compound	space group	method	remark	result
barium zirconium titanium oxide (Ba2ZrTiO6)	P4/mmm	rigid-ion Morse (force field)	-	volume of the conventional unit cell 137.7 Å³; number of formula units Z 1; volume per atom 13.77 Å³
Sc-Ti-Zn compound Sc3TiZn4	P4/mmm	r2SCAN meta-GGA	-	volume of the conventional unit cell (8 atoms) 141.6 Å³; volume per atom 17.70 Å³
HfH2Br2	P-3m1	optB86b-vdW	-	volume of the conventional unit cell 77.95 Å³; number of formula units Z 1
RaMnO2	P41212	r2SCAN+U	-	volume of the conventional unit cell (16 atoms) 288.6 Å³
Ba2AuIn3	Cm	r2SCAN+SOC	-	volume of the conventional unit cell (12 atoms) 370.9 Å³
Y3CoRuSi3	Cmc21	r2SCAN meta-GGA	-	volume of the conventional unit cell 600.6 Å³; number of formula units Z 4; volume per atom 18.77 Å³
InNiSbO6	P312	r2SCAN+rVV10	-	volume of the conventional unit cell (Z = 1) 98.91 Å³
KGeO6I	P312	MACE-MPA-0 (machine-learned potential)	-	volume of the conventional unit cell 141.0 Å³; number of atoms in the cell 9
Ba2NiSeO6	Fm-3m	GAM	not the ground state	volume of the conventional unit cell (Z = 4) 536.2 Å³; volume per atom 13.41 Å³
SrZn2Al2	P4/mmm	WC	-	volume of the conventional unit cell (5 atoms) 100.1 Å³; volume per atom 20.01 Å³
Mn-Cu-In compound Mn2CuIn	F-43m	PET-OMat-S (machine-learned potential)	-	volume of the conventional unit cell 240.2 Å³; number of atoms in the cell 16
La8AsP3Se4	R-3m	r2SCAN+rVV10	-	volume of the conventional unit cell (hexagonal axes) 1349 Å³; number of formula units Z 3; volume per atom 28.10 Å³